At the PET-OMat-S (machine-learned potential) level, Cs2MgPbTe4 [I-42m] shows a lowest optical-branch frequency at the BZ center (negative for an imaginary mode) of 33.20 cm^-1. At the DFT (r2SCAN) level, Ga4AlN4As [R3m] shows a lowest optical-branch frequency at the BZ center (negative for an imaginary mode) of 56.51 cm^-1. According to PET-OMat-S (machine-learned potential), LuAl2Si2 [P-3m1] (-0.8% biaxial strain in the (0001) plane) has a lowest optical-branch frequency at the BZ center (negative for an imaginary mode) of 146.2 cm^-1. According to DFT (PBEsol), InBSb2 [#115] (+2% uniaxial strain along [100], other dimensions held) has a lowest optical-branch frequency at the BZ center (negative for an imaginary mode) of 26.01 cm^-1. At the DFT (PBEsol) level, SrNiSi [#129] (+0.5% biaxial strain in the (001) plane) shows a lowest optical-branch frequency at the BZ center (negative for an imaginary mode) of 84.76 cm^-1. At the BEEF-vdW level, Nb2RuCu [#225] shows a lowest optical-branch frequency at the BZ center (negative for an imaginary mode) of 60.86 cm^-1. At the PET-OMat-S (machine-learned potential) level, PuRu [#221] (+0.8% uniaxial strain along [110]) shows a lowest optical-branch frequency at the BZ center (negative for an imaginary mode) of 115.4 cm^-1. According to DFT (r2SCAN), CoNiCuAl2 [P3m1] (+1.5% shear strain between [0001] and [1-100]) has a lowest optical-branch frequency at the BZ center (negative for an imaginary mode) of 143.1 cm^-1.